formula	space group	functional	result
SrCrTeO6	P-31c, #163	r2SCAN meta-GGA	hole mass (in the ab plane) 8.2 m_e
PTeCl9	Ima2, #46	r²SCAN+rVV10	hole mass (along c) 1.3 m_e; hole mass (along b) 1.4 m_e; hole mass (along a) 4.0 m_e